{"formula": "TaGa2Al", "sg": "I-4m2", "xc": "r2SCAN", "reflectance (450 nm) [%]": 56, "reflectance (550 nm) [%]": 51, "reflectance (633 nm) [%]": 53, "reflectance (650 nm) [%]": 53}
{"formula": "Ag2Ca4In", "sg": "P63/mmc", "xc": "r2SCAN", "reflectance (450 nm) [%]": 47, "reflectance (550 nm) [%]": 63, "reflectance (633 nm) [%]": 69, "reflectance (650 nm) [%]": 70}
{"formula": "La4Pd12In", "sg": "Im-3m", "xc": "r2SCAN", "reflectance (450 nm) [%]": 51, "reflectance (550 nm) [%]": 47, "reflectance (633 nm) [%]": 47, "reflectance (650 nm) [%]": 47}
{"formula": "Cu3Au-type Pt3Sc", "xc": "r2SCAN", "reflectance (450 nm) [%]": 61, "reflectance (550 nm) [%]": 62, "reflectance (633 nm) [%]": 53, "reflectance (650 nm) [%]": 53}
{"formula": "Ba2GePd4Sb3", "sg": "P-4m2", "xc": "r2SCAN", "reflectance (450 nm) [%]": 23, "reflectance (550 nm) [%]": 51, "reflectance (633 nm) [%]": 60, "reflectance (650 nm) [%]": 61}
{"formula": "hexagonal CoS", "xc": "r2SCAN", "reflectance (450 nm) [%]": 47, "reflectance (550 nm) [%]": 49, "reflectance (633 nm) [%]": 46, "reflectance (650 nm) [%]": 45}
{"formula": "LaNiZn2", "sg": "R3m", "xc": "r2SCAN", "reflectance (450 nm) [%]": 54, "reflectance (550 nm) [%]": 51, "reflectance (633 nm) [%]": 65, "reflectance (650 nm) [%]": 66}
{"formula": "Pd5Se", "sg": "C2/m", "xc": "r2SCAN", "reflectance (450 nm) [%]": 55, "reflectance (550 nm) [%]": 59, "reflectance (633 nm) [%]": 63, "reflectance (650 nm) [%]": 64}
{"formula": "Al2SiU", "sg": "P4/mmm", "xc": "r2SCAN", "reflectance (450 nm) [%]": 53, "reflectance (550 nm) [%]": 58, "reflectance (633 nm) [%]": 57, "reflectance (650 nm) [%]": 59}
{"formula": "CrSbSe2", "sg": "R-3m", "xc": "r2SCAN", "reflectance (450 nm) [%]": 43, "reflectance (550 nm) [%]": 47, "reflectance (633 nm) [%]": 49, "reflectance (650 nm) [%]": 48}
{"formula": "PS5Y5", "sg": "C2/m", "xc": "r2SCAN", "reflectance (450 nm) [%]": 18, "reflectance (550 nm) [%]": 8, "reflectance (633 nm) [%]": 6, "reflectance (650 nm) [%]": 8}
{"formula": "AlAuPt2", "sg": "P4/mmm", "xc": "r2SCAN", "reflectance (450 nm) [%]": 50, "reflectance (550 nm) [%]": 62, "reflectance (633 nm) [%]": 67, "reflectance (650 nm) [%]": 67}
{"formula": "Rb2Zn3ScF12", "sg": "R-3m", "xc": "r2SCAN", "reflectance (450 nm) [%]": 2, "reflectance (550 nm) [%]": 3, "reflectance (633 nm) [%]": 3, "reflectance (650 nm) [%]": 3}
{"formula": "InLa2Pt4Si3", "sg": "P-4m2", "xc": "r2SCAN", "reflectance (450 nm) [%]": 44, "reflectance (550 nm) [%]": 41, "reflectance (633 nm) [%]": 50, "reflectance (650 nm) [%]": 53}
{"formula": "FePt2V2", "sg": "C2/m", "xc": "r2SCAN", "reflectance (450 nm) [%]": 58, "reflectance (550 nm) [%]": 57, "reflectance (633 nm) [%]": 59, "reflectance (650 nm) [%]": 59}
{"formula": "AuGa8", "sg": "I4/mmm", "xc": "r2SCAN", "reflectance (450 nm) [%]": 90, "reflectance (550 nm) [%]": 90, "reflectance (633 nm) [%]": 89, "reflectance (650 nm) [%]": 89}
{"formula": "Cr3SiW2", "sg": "R-3m", "xc": "r2SCAN", "reflectance (450 nm) [%]": 54, "reflectance (550 nm) [%]": 56, "reflectance (633 nm) [%]": 57, "reflectance (650 nm) [%]": 57}
{"formula": "Ir3Mg13", "sg": "R-3c", "xc": "r2SCAN", "reflectance (450 nm) [%]": 53, "reflectance (550 nm) [%]": 55, "reflectance (633 nm) [%]": 50, "reflectance (650 nm) [%]": 50}
{"formula": "MoRh3V", "sg": "C2/c", "xc": "r2SCAN", "reflectance (450 nm) [%]": 69, "reflectance (550 nm) [%]": 67, "reflectance (633 nm) [%]": 69, "reflectance (650 nm) [%]": 69}
{"formula": "Al2Si2Sr3", "sg": "Immm", "xc": "r2SCAN", "reflectance (450 nm) [%]": 42, "reflectance (550 nm) [%]": 43, "reflectance (633 nm) [%]": 40, "reflectance (650 nm) [%]": 40}
{"formula": "AuCNTi3", "sg": "P-3m1", "xc": "r2SCAN", "reflectance (450 nm) [%]": 51, "reflectance (550 nm) [%]": 53, "reflectance (633 nm) [%]": 54, "reflectance (650 nm) [%]": 54}
{"formula": "AsPt2", "sg": "C2/m", "xc": "r2SCAN", "reflectance (450 nm) [%]": 52, "reflectance (550 nm) [%]": 53, "reflectance (633 nm) [%]": 59, "reflectance (650 nm) [%]": 60}
{"formula": "AcHMgTl", "sg": "P4/nmm", "xc": "r2SCAN", "reflectance (450 nm) [%]": 59, "reflectance (550 nm) [%]": 51, "reflectance (633 nm) [%]": 47, "reflectance (650 nm) [%]": 46}
{"formula": "GaMnSc", "sg": "Imma", "xc": "r2SCAN", "reflectance (450 nm) [%]": 45, "reflectance (550 nm) [%]": 47, "reflectance (633 nm) [%]": 54, "reflectance (650 nm) [%]": 54}
{"formula": "IrNi3Sc4", "sg": "Pmmm", "xc": "r2SCAN", "reflectance (450 nm) [%]": 35, "reflectance (550 nm) [%]": 34, "reflectance (633 nm) [%]": 45, "reflectance (650 nm) [%]": 48}
{"formula": "Hg3La", "sg": "P63/mmc", "xc": "r2SCAN", "reflectance (450 nm) [%]": 44, "reflectance (550 nm) [%]": 50, "reflectance (633 nm) [%]": 64, "reflectance (650 nm) [%]": 66}
{"formula": "Ca4GeInN2", "sg": "Amm2", "xc": "r2SCAN", "reflectance (450 nm) [%]": 37, "reflectance (550 nm) [%]": 45, "reflectance (633 nm) [%]": 46, "reflectance (650 nm) [%]": 48}
{"formula": "Au2Gd", "sg": "I4/mmm", "xc": "r2SCAN", "reflectance (450 nm) [%]": 48, "reflectance (550 nm) [%]": 48, "reflectance (633 nm) [%]": 47, "reflectance (650 nm) [%]": 48}
{"formula": "CuPt4Sn3Sr2", "sg": "P-4m2", "xc": "r2SCAN", "reflectance (450 nm) [%]": 46, "reflectance (550 nm) [%]": 50, "reflectance (633 nm) [%]": 56, "reflectance (650 nm) [%]": 59}
{"formula": "Ca2Pt3AgAl4", "sg": "P-4m2", "xc": "r2SCAN", "reflectance (450 nm) [%]": 63, "reflectance (550 nm) [%]": 67, "reflectance (633 nm) [%]": 74, "reflectance (650 nm) [%]": 74}
{"formula": "Ga2Sr3Zn9", "sg": "Immm", "xc": "r2SCAN", "reflectance (450 nm) [%]": 67, "reflectance (550 nm) [%]": 68, "reflectance (633 nm) [%]": 67, "reflectance (650 nm) [%]": 67}
{"formula": "Ca6PdPt5", "sg": "Cmmm", "xc": "r2SCAN", "reflectance (450 nm) [%]": 61, "reflectance (550 nm) [%]": 70, "reflectance (633 nm) [%]": 75, "reflectance (650 nm) [%]": 75}